DFT results

According to AM05, double hexagonal close-packed lanthanum has a spin magnetic moment μS on the lanthanum atom of 0.00 μ_B.
According to PBEsol, CdInAlTe4 (cadmium indium aluminum telluride) (No. 82) has a lowest ω_opt(Γ) (< 0 if imaginary) of 48.51 cm⁻¹.